{"formula": "niobium monosulfide", "sg": "I4₁md, No. 109", "xc": "r²SCAN", "plasma frequency [eV]": 4.88, "rms Fermi velocity [×10⁵ m/s]": 5.24, "resistivity times mean free path [×10⁻¹⁶ Ω m²]": 11.3, "lowest plasma frequency [eV]": 3.88, "highest plasma frequency [eV]": 5.31, "resistivity times mean free path along best axis [×10⁻¹⁶ Ω m²]": 9.69}
{"formula": "BaPdSi2", "sg": "Pmmn", "xc": "r²SCAN", "plasma frequency [eV]": 3.95, "rms Fermi velocity [×10⁵ m/s]": 6.44, "resistivity times mean free path [×10⁻¹⁶ Ω m²]": 21.7, "lowest plasma frequency [eV]": 0.98, "highest plasma frequency [eV]": 4.99, "resistivity times mean free path along best axis [×10⁻¹⁶ Ω m²]": 13.6}
{"formula": "HfTiFeRu", "sg": "P4mm", "xc": "r²SCAN", "plasma frequency [eV]": 3.60, "rms Fermi velocity [×10⁵ m/s]": 5.38, "resistivity times mean free path [×10⁻¹⁶ Ω m²]": 21.3, "lowest plasma frequency [eV]": 3.10, "highest plasma frequency [eV]": 3.82, "resistivity times mean free path along best axis [×10⁻¹⁶ Ω m²]": 18.7}
{"formula": "La2GeSi3", "sg": "Fmmm", "xc": "r²SCAN", "plasma frequency [eV]": 5.02, "rms Fermi velocity [×10⁵ m/s]": 5.70, "resistivity times mean free path [×10⁻¹⁶ Ω m²]": 11.9, "lowest plasma frequency [eV]": 3.49, "highest plasma frequency [eV]": 5.89, "resistivity times mean free path along best axis [×10⁻¹⁶ Ω m²]": 8.90}
{"formula": "ScTe₂", "sg": "Immm, No. 71", "xc": "r2SCAN+rVV10", "plasma frequency [eV]": 4.02, "rms Fermi velocity [×10⁵ m/s]": 7.57, "resistivity times mean free path [×10⁻¹⁶ Ω m²]": 26.9, "lowest plasma frequency [eV]": 1.00, "highest plasma frequency [eV]": 6.40, "resistivity times mean free path along best axis [×10⁻¹⁶ Ω m²]": 12.5}
{"formula": "CaAg₂Sn₃", "sg": "Immm, No. 71", "xc": "r²SCAN", "plasma frequency [eV]": 4.55, "rms Fermi velocity [×10⁵ m/s]": 7.08, "resistivity times mean free path [×10⁻¹⁶ Ω m²]": 18.7, "lowest plasma frequency [eV]": 3.41, "highest plasma frequency [eV]": 5.06, "resistivity times mean free path along best axis [×10⁻¹⁶ Ω m²]": 15.8}
{"formula": "MgCr₂Pd₈", "sg": "C2/m, No. 12", "xc": "r²SCAN", "plasma frequency [eV]": 2.73, "rms Fermi velocity [×10⁵ m/s]": 2.49, "resistivity times mean free path [×10⁻¹⁶ Ω m²]": 19.7, "lowest plasma frequency [eV]": 2.37, "highest plasma frequency [eV]": 2.89, "resistivity times mean free path along best axis [×10⁻¹⁶ Ω m²]": 17.4}
{"formula": "VPd₃", "sg": "I4/mmm, No. 139", "xc": "r²SCAN", "plasma frequency [eV]": 3.25, "rms Fermi velocity [×10⁵ m/s]": 2.40, "resistivity times mean free path [×10⁻¹⁶ Ω m²]": 13.1, "lowest plasma frequency [eV]": 2.37, "highest plasma frequency [eV]": 3.61, "resistivity times mean free path along best axis [×10⁻¹⁶ Ω m²]": 10.8}
{"formula": "Hf5TaC4", "sg": "C2/m", "xc": "r²SCAN", "plasma frequency [eV]": 2.89, "rms Fermi velocity [×10⁵ m/s]": 3.02, "resistivity times mean free path [×10⁻¹⁶ Ω m²]": 21.9, "lowest plasma frequency [eV]": 2.42, "highest plasma frequency [eV]": 3.42, "resistivity times mean free path along best axis [×10⁻¹⁶ Ω m²]": 16.1}
{"formula": "TaFePt₂", "sg": "P4/mmm, No. 123", "xc": "r²SCAN", "plasma frequency [eV]": 3.47, "rms Fermi velocity [×10⁵ m/s]": 3.37, "resistivity times mean free path [×10⁻¹⁶ Ω m²]": 14.4, "lowest plasma frequency [eV]": 2.78, "highest plasma frequency [eV]": 3.77, "resistivity times mean free path along best axis [×10⁻¹⁶ Ω m²]": 12.6}
{"formula": "uranium oxysulphide", "sg": "P4/nmm, No. 129", "xc": "r²SCAN", "plasma frequency [eV]": 0.37, "rms Fermi velocity [×10⁵ m/s]": 1.80, "resistivity times mean free path [×10⁻¹⁶ Ω m²]": 700, "lowest plasma frequency [eV]": 0.12, "highest plasma frequency [eV]": 0.45, "resistivity times mean free path along best axis [×10⁻¹⁶ Ω m²]": 490}
{"formula": "V₆PtGa", "sg": "Pm3̄, No. 200", "xc": "r²SCAN", "plasma frequency [eV]": 2.54, "rms Fermi velocity [×10⁵ m/s]": 1.91, "resistivity times mean free path [×10⁻¹⁶ Ω m²]": 16.6}
{"formula": "NiAu5Ga4", "sg": "C2/m", "xc": "r²SCAN", "plasma frequency [eV]": 5.26, "rms Fermi velocity [×10⁵ m/s]": 7.29, "resistivity times mean free path [×10⁻¹⁶ Ω m²]": 14.0, "lowest plasma frequency [eV]": 4.76, "highest plasma frequency [eV]": 5.88, "resistivity times mean free path along best axis [×10⁻¹⁶ Ω m²]": 11.8}
{"formula": "Ca₂AuZn₅", "sg": "Cmcm, No. 63", "xc": "r²SCAN", "plasma frequency [eV]": 4.34, "rms Fermi velocity [×10⁵ m/s]": 5.76, "resistivity times mean free path [×10⁻¹⁶ Ω m²]": 16.4, "lowest plasma frequency [eV]": 3.44, "highest plasma frequency [eV]": 4.74, "resistivity times mean free path along best axis [×10⁻¹⁶ Ω m²]": 14.0}
{"formula": "HfAu6Zn5", "sg": "P2/m", "xc": "r²SCAN", "plasma frequency [eV]": 5.48, "rms Fermi velocity [×10⁵ m/s]": 8.54, "resistivity times mean free path [×10⁻¹⁶ Ω m²]": 14.7, "lowest plasma frequency [eV]": 4.29, "highest plasma frequency [eV]": 6.03, "resistivity times mean free path along best axis [×10⁻¹⁶ Ω m²]": 12.0}
{"formula": "Ni₅CuGa₄", "sg": "P4/mmm, No. 123", "xc": "r²SCAN", "plasma frequency [eV]": 5.87, "rms Fermi velocity [×10⁵ m/s]": 6.12, "resistivity times mean free path [×10⁻¹⁶ Ω m²]": 9.10, "lowest plasma frequency [eV]": 4.86, "highest plasma frequency [eV]": 6.32, "resistivity times mean free path along best axis [×10⁻¹⁶ Ω m²]": 7.78}
{"formula": "Ag₇Te₂Se₂", "sg": "Cm, No. 8", "xc": "r²SCAN", "plasma frequency [eV]": 2.24, "rms Fermi velocity [×10⁵ m/s]": 3.31, "resistivity times mean free path [×10⁻¹⁶ Ω m²]": 34.5, "lowest plasma frequency [eV]": 1.14, "highest plasma frequency [eV]": 2.79, "resistivity times mean free path along best axis [×10⁻¹⁶ Ω m²]": 22.4}
{"formula": "Pd6Au5Ga", "sg": "Immm", "xc": "r²SCAN", "plasma frequency [eV]": 5.39, "rms Fermi velocity [×10⁵ m/s]": 8.40, "resistivity times mean free path [×10⁻¹⁶ Ω m²]": 14.7, "lowest plasma frequency [eV]": 5.32, "highest plasma frequency [eV]": 5.47, "resistivity times mean free path along best axis [×10⁻¹⁶ Ω m²]": 14.0}
{"formula": "BaAuZn", "sg": "C2/m", "xc": "r²SCAN", "plasma frequency [eV]": 3.59, "rms Fermi velocity [×10⁵ m/s]": 4.85, "resistivity times mean free path [×10⁻¹⁶ Ω m²]": 20.2, "lowest plasma frequency [eV]": 2.77, "highest plasma frequency [eV]": 4.16, "resistivity times mean free path along best axis [×10⁻¹⁶ Ω m²]": 16.0}
{"formula": "Ca₂Pd₆Ge", "sg": "C2/m, No. 12", "xc": "r²SCAN", "plasma frequency [eV]": 3.58, "rms Fermi velocity [×10⁵ m/s]": 5.88, "resistivity times mean free path [×10⁻¹⁶ Ω m²]": 23.4, "lowest plasma frequency [eV]": 3.24, "highest plasma frequency [eV]": 4.16, "resistivity times mean free path along best axis [×10⁻¹⁶ Ω m²]": 17.6}
{"formula": "CoSbS₂", "sg": "R3̄m, No. 166", "xc": "r²SCAN", "plasma frequency [eV]": 5.34, "rms Fermi velocity [×10⁵ m/s]": 11.6, "resistivity times mean free path [×10⁻¹⁶ Ω m²]": 20.2, "lowest plasma frequency [eV]": 1.68, "highest plasma frequency [eV]": 6.43, "resistivity times mean free path along best axis [×10⁻¹⁶ Ω m²]": 14.0}
{"formula": "CsOsRhP₂", "sg": "I4̄m2, No. 119", "xc": "r²SCAN", "plasma frequency [eV]": 2.61, "rms Fermi velocity [×10⁵ m/s]": 4.85, "resistivity times mean free path [×10⁻¹⁶ Ω m²]": 37.5, "lowest plasma frequency [eV]": 0.75, "highest plasma frequency [eV]": 3.16, "resistivity times mean free path along best axis [×10⁻¹⁶ Ω m²]": 26.3}
{"formula": "TmMgIn", "sg": "P-62m", "xc": "r²SCAN", "plasma frequency [eV]": 2.09, "rms Fermi velocity [×10⁵ m/s]": 5.68, "resistivity times mean free path [×10⁻¹⁶ Ω m²]": 65.5, "lowest plasma frequency [eV]": 1.76, "highest plasma frequency [eV]": 2.63, "resistivity times mean free path along best axis [×10⁻¹⁶ Ω m²]": 43.2}
{"formula": "La₃ScMg₂", "sg": "Cmmm, No. 65", "xc": "r²SCAN", "plasma frequency [eV]": 2.40, "rms Fermi velocity [×10⁵ m/s]": 2.38, "resistivity times mean free path [×10⁻¹⁶ Ω m²]": 21.8, "lowest plasma frequency [eV]": 2.30, "highest plasma frequency [eV]": 2.49, "resistivity times mean free path along best axis [×10⁻¹⁶ Ω m²]": 19.7}
{"formula": "PtSn2", "sg": "Pnnm", "xc": "r²SCAN", "plasma frequency [eV]": 6.19, "rms Fermi velocity [×10⁵ m/s]": 8.36, "resistivity times mean free path [×10⁻¹⁶ Ω m²]": 11.5, "lowest plasma frequency [eV]": 5.78, "highest plasma frequency [eV]": 6.66, "resistivity times mean free path along best axis [×10⁻¹⁶ Ω m²]": 10.2}
{"formula": "CaRhPt", "sg": "Imma", "xc": "r²SCAN", "plasma frequency [eV]": 4.58, "rms Fermi velocity [×10⁵ m/s]": 5.52, "resistivity times mean free path [×10⁻¹⁶ Ω m²]": 14.0, "lowest plasma frequency [eV]": 4.46, "highest plasma frequency [eV]": 4.75, "resistivity times mean free path along best axis [×10⁻¹⁶ Ω m²]": 13.5}
{"formula": "Fe6CoGe", "sg": "R-3m", "xc": "r²SCAN", "plasma frequency [eV]": 5.31, "rms Fermi velocity [×10⁵ m/s]": 4.79, "resistivity times mean free path [×10⁻¹⁶ Ω m²]": 11.1, "lowest plasma frequency [eV]": 5.05, "highest plasma frequency [eV]": 5.44, "resistivity times mean free path along best axis [×10⁻¹⁶ Ω m²]": 10.4}
{"formula": "Sc2MgGa", "sg": "Fm-3m", "xc": "r²SCAN", "plasma frequency [eV]": 3.01, "rms Fermi velocity [×10⁵ m/s]": 3.24, "resistivity times mean free path [×10⁻¹⁶ Ω m²]": 18.5}
{"formula": "Sr₂Pd₄CuGa₃", "sg": "P4̄m2, No. 115", "xc": "r²SCAN", "plasma frequency [eV]": 4.64, "rms Fermi velocity [×10⁵ m/s]": 5.82, "resistivity times mean free path [×10⁻¹⁶ Ω m²]": 13.9, "lowest plasma frequency [eV]": 3.38, "highest plasma frequency [eV]": 5.16, "resistivity times mean free path along best axis [×10⁻¹⁶ Ω m²]": 11.3}
{"formula": "CoNi₂Sb₆", "sg": "P3̄1m, No. 162", "xc": "r²SCAN", "plasma frequency [eV]": 3.23, "rms Fermi velocity [×10⁵ m/s]": 5.39, "resistivity times mean free path [×10⁻¹⁶ Ω m²]": 28.2, "lowest plasma frequency [eV]": 2.48, "highest plasma frequency [eV]": 4.35, "resistivity times mean free path along best axis [×10⁻¹⁶ Ω m²]": 17.1}
{"formula": "BaAg₃F₁₂", "sg": "R3̄c, No. 167", "xc": "r²SCAN", "plasma frequency [eV]": 0.49, "rms Fermi velocity [×10⁵ m/s]": 0.48, "resistivity times mean free path [×10⁻¹⁶ Ω m²]": 109, "lowest plasma frequency [eV]": 0.23, "highest plasma frequency [eV]": 0.79, "resistivity times mean free path along best axis [×10⁻¹⁶ Ω m²]": 45.0}
{"formula": "Zr3C2O", "sg": "C2/m", "xc": "r²SCAN", "plasma frequency [eV]": 4.85, "rms Fermi velocity [×10⁵ m/s]": 6.55, "resistivity times mean free path [×10⁻¹⁶ Ω m²]": 14.3, "lowest plasma frequency [eV]": 4.52, "highest plasma frequency [eV]": 5.03, "resistivity times mean free path along best axis [×10⁻¹⁶ Ω m²]": 13.4}